Computed values

Q: What does r²SCAN give for Zr2NbGe6 (C222) (remark: metallic, and in good metals electrons carry most of the heat)?
A: The B/G is 1.29, the longitudinal sound velocity vL is 5.94 km s⁻¹, the shear-wave speed cs is 3.66 km s⁻¹, the vm is 4.04 km s⁻¹, the Debye temperature is 464 K and the minimum phonon thermal conductivity is 1.1 W/(m K).

Q: What does r²SCAN+rVV10 give for C8H10BLiO10 (P-1)?
A: The B/G is 2.13, the longitudinal sound velocity vL is 3.50 km s⁻¹, the shear-wave speed cs is 1.88 km s⁻¹, the vm is 2.10 km s⁻¹, the Debye temperature is 294 K and the minimum phonon thermal conductivity is 0.90 W/(m K).